First-principles data

La2Ac2Ti3O12 (R-3) by r2SCAN meta-GGA → volume of the unit cell (hexagonal axes, 57 atoms) 719.9 Å³